Simulation summary

When Zr2PS2 in R-3m is calculated with r²SCAN+rVV10 (remark: metallic, and in good metals electrons carry most of the heat), the electronic thermal conductivity by Wiedemann Franz at 300 K (r2SCAN) is 7.1 W/(m K), the bulk over shear modulus is 1.65, the longitudinal sound speed is 4.63 km/s, the transverse sound speed is 2.68 km/s, the mean sound speed is 2.97 km/s, the Debye temperature is 321 K and the minimum lattice thermal conductivity is 0.73 W/(m K).
When Pd2RhTi in P4/mmm is calculated with DFT (r2SCAN), the mean interband ε2 from 800 to 2500 nm is 32.
We ran CAM-B3LYP on ZrLa2S5 in Pnma (r2SCAN-optimized structure) and found that its calculated least direct gap is 4.65 eV.
When VCaSiO4F in C2/c is calculated with r²SCAN+U, the magnetic moment is 0.0 μB per atom.
When vanadium substituting for Ge in ordered GeSe0.5S0.5 in Pmc21 (Wyckoff 2b, (x, y, z) = (0.5, 0.36, 0.25)) is calculated with r²SCAN+rVV10 with HSE06 band edges (remark: further charges may be stable), the zero phonon line (hole capture at charge -2) is 1.22 eV, the relaxation energy (hole capture at charge -2) is 0.28 eV, the mean phonon energy (hole capture at charge -2) is 17 meV, the lower bound on the Huang Rhys factor (hole capture at charge -2) is 16.0, the classical barrier to nonradiative capture (hole capture at charge -2) is 0.80 eV and the emission peak if radiative (hole capture at charge -2) is 0.94 eV.
We ran DFT (r2SCAN) on Al2Ga4Sc3 in C2/m and found that its elastic constant (C11) is 185 GPa, its elastic constant (C12) is 58.7 GPa, its elastic constant (C13) is 22.0 GPa, its elastic constant (C22) is 189 GPa, its elastic constant (C23) is 54.0 GPa and its elastic constant (C33) is 185 GPa.
When Tl4S3 in Pnma is calculated with DFT (r2SCAN), the formation energy is -0.4 eV per atom.
When MnFeCl4 in C2/m is calculated with r²SCAN+U+rVV10, the Curie Weiss temperature is 8.3 K.
When CuCsAs in C2/m is calculated with r²SCAN+rVV10, the nearest neighbours (Cu–As) is 2.31 Å and the nearest neighbours (Cs–Cu) is 3.51 Å.
We ran DFT (r2SCAN) on Co2ScYGe2 in P-3m1 and found that its electrons per atom (filled shells, Y 4d) is 2.1, its band centre from the Fermi level (filled shells, Y 4d) is -2.23 eV, its electrons per atom (filled shells, Sc 3d) is 2.0, its band centre from the Fermi level (filled shells, Sc 3d) is -2.38 eV, its electrons per atom (filled shells, Co 3d) is 7.9 and its band centre from the Fermi level (filled shells, Co 3d) is -2.09 eV.
We ran DFT (r2SCAN) on Zr2ZnGa2 in Fdd2 and found that its bulk modulus is 121 GPa.
We ran DFT (r2SCAN) on Ti2PtSi2 in Immm and found that its volume is 15 Å³ per atom.
When HgRa2O2Br2 in C2/m is calculated with r²SCAN+rVV10, the energy above hull is 0.0 meV/atom, the cohesive energy is 3.97 eV/atom, the density is 7.24 g/cm³ and the formation energy with spin-orbit coupling is -2.147 eV/atom.
When amorphous Zr63Al37 oxide is calculated with r²SCAN+rVV10 (remark: a learned potential made the glass), the electronic dielectric constant is 4.08 and the static dielectric constant is 18.8.
When BeSeO3·H2O in P212121 is calculated with DFT (r2SCAN), the static dielectric constant is 6.
When Mg on Al's site in CuPt-ordered GaAlAs2 in R3m (in the growth that favours it most) is calculated with r²SCAN with HSE06 band edges, the formation energy with Fermi level at valence band top (charge 0) is 1.22 eV and the formation energy with Fermi level at valence band top (charge -1) is 1.26 eV.
When the P63mc ZnO(10-10)/P3221 SiO2(10-10) interface is calculated with r²SCAN+rVV10, the shortest distance across is 1.67 Å.
When Pt2K2Ge in C2/c is calculated with DFT (r2SCAN), the magnetic moment is 0.0 μB per atom.
We ran r²SCAN+U on CrRb2O3 in C2/c and found that its electron mass (at 3° from the normal to the ab plane) is 3.8 m_e, its electron mass (along b) is 20 m_e and its electron mass (at 3° from a) is 34 m_e.
We ran r²SCAN with spin–orbit coupling on p-type conduction in GaAg2BSe4 in I-4 and found that its Seebeck coefficient at 900 K (doping 1e+18 per cm³) is 773 μV/K, its Seebeck coefficient at 900 K (doping 1e+19 per cm³) is 578 μV/K, its Seebeck coefficient at 900 K (doping 1e+20 per cm³) is 380 μV/K and its Seebeck coefficient at 900 K (doping 1e+21 per cm³) is 187 μV/K.
When Ga8PdSc2 in P4/mmm is calculated with DFT (r2SCAN), the elastic constant (C11) is 155 GPa, the elastic constant (C12) is 38.8 GPa, the elastic constant (C13) is 67.4 GPa, the elastic constant (C33) is 154 GPa, the elastic constant (C44) is 39.1 GPa and the elastic constant (C66) is 24.6 GPa.
We ran DFT (r2SCAN) on Ir5RhNb2 in Pbam and found that its absorption of a small sphere in water (400 to 700 nm) is 5.6 μm²/μm³ and its absorption of a small sphere in water (700 to 1350 nm) is 2.8 μm²/μm³.
When In2SrP2 in P63/mmc is calculated with r²SCAN+rVV10, the density is 4.83 g/cm³, the energy above competing phases is -72 meV/atom and the cohesive energy is 3.65 eV/atom.
We ran DFT (r2SCAN) on a (001) slab of Cs2FeO4 (cesium ferrate(VI)) in Pnma and found that its surface energy is 0.2 J/m².
When Ga3Ni2Eu in Cmcm is calculated with DFT (r2SCAN), the elastic constant (C11) is 130 GPa, the elastic constant (C12) is 79.3 GPa, the elastic constant (C13) is 57.2 GPa, the elastic constant (C22) is 174 GPa, the elastic constant (C23) is 69.6 GPa and the elastic constant (C33) is 193 GPa.
We ran hybrid DFT (HSE06) on CuK5P2 in R-3m and found that its calculated least direct gap is 1.94 eV and its calculated band gap with spin-orbit coupling is 1.78 eV.
When TlCu2O10Se2 in C2/m is calculated with DFT (r2SCAN), the log moment slope with log volume is -0.02 and the hydrostatic bulk modulus is 21.6 GPa.
We ran DFT (r2SCAN) on ZnTeO4 in Cmmm and found that its volume is 11 Å³ per atom.
When CoMnSnF6 in R3 is calculated with hybrid DFT (HSE06), the calculated band gap is 4.7 eV.
We ran r²SCAN with spin–orbit coupling on Ge2Sb2Se5 in P-3m1 (remark: The undoped crystal's own electrons and holes change the coefficient by 10 μV/K or more up to 10¹⁸ per cm³ at 600 K and up to 10¹⁹ at 900 K, and the second set's often at heavier doping and lower temperature too. Those values hang on the gap, and on giving electrons and holes the same relaxation time. r2SCAN usually makes a gap too narrow. HSE06 gives these bands a gap of 0.38 eV) and found that its undoped Seebeck coefficient (600 K) is 70 μV/K and its undoped Seebeck coefficient (900 K) is 53 μV/K.
We ran r²SCAN+rVV10 on Pm-3m YMg(110) on Fdd2 Sr3P4(010) and found that its shortest distance across is 2.59 Å and its interface dipole is 1.24 eV.
We ran r²SCAN+U on Ti2WO6 in P-31m and found that its magnetic moment is 0.2 μB per atom.